Computed values

Formula & Functional & Result \\
\hline
Pm-3m Sc3InN(111) on R3m Sb2TeSe2(0001) & r²SCAN+rVV10 & closest atomic contact across the interface 2.67 angstrom \\
R-3m Ti5Al2C3(0001) on P63mc AlN(0001)A & r²SCAN+rVV10 & closest atomic contact across the interface 1.98 angstrom; dipole-induced potential shift at the interface -0.699 eV \\
TaTe2(20-1) [C2/m]/LaInO3(110) [Pnma] stack & r²SCAN+rVV10 & closest atomic contact across the interface 2.08 angstrom; dipole-induced potential shift at the interface 0.62 eV \\
Mg(10-11) [P63/mmc]/Y2SiO5(10-1) [C2/c] stack & r²SCAN+rVV10 & closest atomic contact across the interface 2.01 angstrom; dipole-induced potential shift at the interface 0.96 eV \\
Au(111) [Fm-3m]/BeF2(10-10) [P3121] stack & r²SCAN+rVV10 & closest atomic contact across the interface 2.65 angstrom; dipole-induced potential shift at the interface -0.832 eV \\
NbGa3(101) [I4/mmm]/ScTaO4(010) [P2/c] stack & r²SCAN+rVV10 & closest atomic contact across the interface 2.03 angstrom; dipole-induced potential shift at the interface 1.10 eV \\
Pt(111) [Fm-3m]/C(111) [Fd-3m] stack, lattice match 2 & r²SCAN+rVV10 & closest atomic contact across the interface 2.09 angstrom \\
P213 CoSi(100) on Fm-3m GeTe(100) & r²SCAN+rVV10 & closest atomic contact across the interface 2.48 angstrom; dipole-induced potential shift at the interface 0.25 eV \\
NdHg(110) [Pm-3m]/NaI(100) [Fm-3m] stack & r²SCAN+rVV10 & closest atomic contact across the interface 3.23 angstrom; dipole-induced potential shift at the interface 0.771 eV \\
P63mc MoN(10-10) on P-4m2 InGaP2(001) [zincblende (100)] & r²SCAN+rVV10 & closest atomic contact across the interface 2.23 angstrom \\
NiSi2(111) [Fm-3m]/Ca3VN3(010) [Cmcm] stack & r²SCAN+rVV10 & closest atomic contact across the interface 1.80 angstrom; dipole-induced potential shift at the interface 2.68 eV \\
C(0001) [P63/mmc]/ScTaO4(010) [P2/c] stack & r²SCAN+rVV10 & closest atomic contact across the interface 2.98 angstrom; dipole-induced potential shift at the interface -0.305 eV \\
Fd-3m TiW(111) [bcc (111)] on P63/m Si3N4(10-10), fit 2 & r²SCAN+rVV10 & closest atomic contact across the interface 2.13 angstrom; dipole-induced potential shift at the interface -1.25 eV \\
SiC(100) [F-43m]/KF(100) [Fm-3m] stack & r²SCAN+rVV10 & closest atomic contact across the interface 3.80 angstrom \\
Ca4P2O(001) [I4/mmm]/SiO2(01-11) [P3221] stack & r²SCAN+rVV10 & closest atomic contact across the interface 2.10 angstrom \\
Ti9Se2(010) [Pbam]/La2O3(0001) [P-3m1] stack & r²SCAN+rVV10 & closest atomic contact across the interface 1.96 angstrom; dipole-induced potential shift at the interface 1.79 eV \\
I-42d AgInTe2(110) on Cm B4C(010) & r²SCAN+rVV10 & closest atomic contact across the interface 2.17 angstrom; dipole-induced potential shift at the interface 0.405 eV \\
Cs2HgO2(001) [I4/mmm]/Si(100) [Fd-3m] stack & r²SCAN+rVV10 & closest atomic contact across the interface 3.82 angstrom; dipole-induced potential shift at the interface -2.04 eV \\
VTc(111) [Pm-3m]/GaSe(0001) [P63/mmc] stack & r²SCAN+rVV10 & closest atomic contact across the interface 2.47 angstrom; dipole-induced potential shift at the interface -0.192 eV \\
SrMg(100) [Pm-3m]/Cu2CdGeSe4(001) [I-42m] stack & r²SCAN+rVV10 & closest atomic contact across the interface 2.78 angstrom; dipole-induced potential shift at the interface -2.19 eV \\
Pm-3m NbRh3(100) on I41/a BaMoO4(001) & r²SCAN+rVV10 & closest atomic contact across the interface 2.04 angstrom; dipole-induced potential shift at the interface 1.19 eV \\
Ir(100) [Fm-3m]/MgS(100) [Fm-3m] stack & r²SCAN+rVV10 & closest atomic contact across the interface 2.42 angstrom; dipole-induced potential shift at the interface 2.34 eV \\
TiIr3(110) [Pm-3m]/GeSe(001) [Pnma] stack & r²SCAN+rVV10 & closest atomic contact across the interface 2.38 angstrom; dipole-induced potential shift at the interface 0.370 eV \\
I41/amd Sn(110) on Pmc21 AlInN2(010) [wurtzite (10-10)], fit 2 & r²SCAN+rVV10 & closest atomic contact across the interface 2.18 angstrom; dipole-induced potential shift at the interface 0.378 eV \\
Pd(100) [Fm-3m]/RbO(011) [Immm] stack & r²SCAN+rVV10 & closest atomic contact across the interface 3.18 angstrom; dipole-induced potential shift at the interface 3.38 eV \\
TiAlN2(001) [P4/mmm] [rock salt (100)]/Cu2CdSnS4(001) [I-42m] stack & r²SCAN+rVV10 & closest atomic contact across the interface 2.24 angstrom; dipole-induced potential shift at the interface -2.29 eV \\
Si(100) [Fd-3m]/BiOF(001) [P4/nmm] stack & r²SCAN+rVV10 & closest atomic contact across the interface 1.83 angstrom; dipole-induced potential shift at the interface 1.79 eV \\
Pnnm FeSe2(010) on I-42d SiO2(100) & r²SCAN+rVV10 & closest atomic contact across the interface 1.89 angstrom \\
BaSiN2(010) [Cmce]/SiO2(101) [P43212] stack & r²SCAN+rVV10 & closest atomic contact across the interface 1.67 angstrom \\
P63/mmc Ti(10-11) on P4/nmm Bi2OS2(001) & r²SCAN+rVV10 & closest atomic contact across the interface 2.29 angstrom \\
TiGa3(112) [I4/mmm]/B6O(01-12) [R-3m] stack & r²SCAN+rVV10 & closest atomic contact across the interface 2.03 angstrom; dipole-induced potential shift at the interface -0.64 eV \\
Pm-3m FeCo(110) on R-3m KLaTe2(11-20) & r²SCAN+rVV10 & closest atomic contact across the interface 2.62 angstrom; dipole-induced potential shift at the interface 1.93 eV \\